First-principles data

When YMnAl2 (Cmcm) is calculated with PBEsol, the compression modulus is 83 GPa.
When C6H5IN2 (P-1) is calculated with rVV10, the compression modulus is 9 GPa.
When Sc2VTe4 (Cm) is calculated with r2SCAN, the compression modulus is 47 GPa.
We ran r2SCAN on yttrium oxytelluride (C2/c) and found that its compression modulus is 65 GPa.
When BaInSi (Imma) is calculated with r2SCAN, the compression modulus is 43 GPa.
We ran PET-OMAD-S (machine-learned potential) on CuPd2 (I4/mmm) and found that its compression modulus is 179 GPa.
When LiGdMg2Mo6O16 (P3m1) is calculated with r2SCAN+U, the compression modulus is 149 GPa.
We ran r2SCAN on NiMnN2 (I-42d) and found that its compression modulus is 179 GPa.
When C8H8Cl4N4Zn (Cmcm) is calculated with r2SCAN+rVV10, the compression modulus is 20 GPa.
When Cu2ZnSnTeSe3 (Cm) is calculated with r2SCAN+rVV10, the compression modulus is 64 GPa.
We ran HSE06+D3(BJ) on Sn2Se3Te (P3m1) and found that its compression modulus is 39 GPa.
We ran r2SCAN on V2Co3Pt3 (Pmmm) and found that its compression modulus is 201 GPa.
We ran r2SCAN on MgCd2S3 (Cmc2_1) and found that its compression modulus is 60 GPa.
When Ca2LaIr (Cmcm) is calculated with r2SCAN+rVV10, the compression modulus is 31 GPa.
When BaMg2P2 (Fddd) is calculated with r2SCAN+rVV10, the compression modulus is 54 GPa.
We ran r2SCAN on NaPTeO5 (P-1) and found that its compression modulus is 40 GPa.